Calculated properties

MgSc<sub>2</sub>O<sub>4</sub> (Fd-3m, No. 227); r2SCAN; unit cell volume (Z = 8) 669.2 Å³; volume per atom 11.95 Å³